Calculated properties

crystal, symmetry, method, unit-cell volume (hexagonal axes) [Å³], number of atoms in the cell
MgZnHfSnO6, R3, PBEsol, 339.5, 30